Calculated properties

Within HSE06 hybrid DFT, La4N3 [Pm-3m, cubic] (at the lattice parameters of Y4N3) is found to have a density of states within about 0.2 eV of the Fermi level of 0.289 states/eV per atom.